[r²SCAN] BiAl3Zn2Ba4K (P3m1): Drude plasma frequency calculated with r2SCAN = 2.12 eV, phonon-limited resistivity at 77 K from the Ziman formula (r2SCAN) = 10.87 uOhm cm, temperature coefficient of the phonon-limited resistivity at 300 K in r2SCAN = 0.36 % per K, r2SCAN Drude scattering time τ at 300 K = 18.7 fs, r2SCAN electrical resistivity anisotropy ratio (max/min) = 6.74, minimum over directions of the r2SCAN phonon-limited resistivity ρ at 300 K = 41.59 uOhm cm
[r²SCAN] cubic perovskite Rh3ScB: Drude plasma frequency calculated with r2SCAN = 3.72 eV, electrical resistivity of a square nanowire 8 nm wide at 300 K (r2SCAN) = 45.0 uOhm cm, phonon-limited resistivity at 77 K from the Ziman formula (r2SCAN) = 4.50 uOhm cm, temperature coefficient of the phonon-limited resistivity at 300 K in r2SCAN = 0.37 % per K, electron momentum relaxation time at 300 K (Drude model) = 12.7 fs, r2SCAN electrical resistivity anisotropy ratio (max/min) = 1
[r²SCAN] HgTh2 (I4/mcm): Drude plasma frequency calculated with r2SCAN = 3.97 eV, electrical resistivity of a square nanowire 8 nm wide at 300 K (r2SCAN) = 45.6 uOhm cm, phonon-limited resistivity at 77 K from the Ziman formula (r2SCAN) = 10.04 uOhm cm, temperature coefficient of the phonon-limited resistivity at 300 K in r2SCAN = 0.34 % per K, electron momentum relaxation time at 300 K (Drude model) = 7.1 fs, r2SCAN electrical resistivity anisotropy ratio (max/min) = 1.47
[r²SCAN] half-Heusler SnCuMg: Drude plasma frequency calculated with r2SCAN = 7.12 eV, electrical resistivity of a square nanowire 8 nm wide at 300 K (r2SCAN) = 16.8 uOhm cm, phonon-limited resistivity at 77 K from the Ziman formula (r2SCAN) = 0.91 uOhm cm, temperature coefficient of the phonon-limited resistivity at 300 K = 0.36 % per K, r2SCAN Drude scattering time τ at 300 K = 16.6 fs, r2SCAN electrical resistivity anisotropy ratio (max/min) = 1
[r²SCAN] LiPd (P-6m2): Drude plasma frequency calculated with r2SCAN = 6.26 eV, electrical resistivity of a square nanowire 8 nm wide at 300 K (r2SCAN) = 7.8 uOhm cm, phonon-limited resistivity at 77 K from the Ziman formula (r2SCAN) = 0.47 uOhm cm, temperature coefficient of the phonon-limited resistivity at 300 K in r2SCAN = 0.37 % per K, r2SCAN Drude scattering time τ at 300 K = 41.5 fs, maximum-to-minimum directional resistivity ratio = 4.23
[r²SCAN] half-Heusler BiCuMg (F-43m): Drude plasma frequency calculated with r2SCAN = 3.29 eV, electrical resistivity of a square nanowire 8 nm wide at 300 K (r2SCAN) = 47.2 uOhm cm, phonon-limited resistivity at 77 K from the Ziman formula (r2SCAN) = 3.43 uOhm cm, temperature coefficient of the phonon-limited resistivity at 300 K in r2SCAN = 0.35 % per K, r2SCAN Drude scattering time τ at 300 K = 25.5 fs, r2SCAN electrical resistivity anisotropy ratio (max/min) = 1
[r²SCAN] Re3Ni (P63/mmc): Drude plasma frequency calculated with r2SCAN = 5.48 eV, electrical resistivity of a square nanowire 8 nm wide at 300 K (r2SCAN) = 16.0 uOhm cm, phonon-limited resistivity at 77 K from the Ziman formula (r2SCAN) = 1.27 uOhm cm, temperature coefficient of the phonon-limited resistivity at 300 K in r2SCAN = 0.367 % per K, r2SCAN Drude scattering time τ at 300 K = 17.6 fs, maximum-to-minimum directional resistivity ratio = 1.22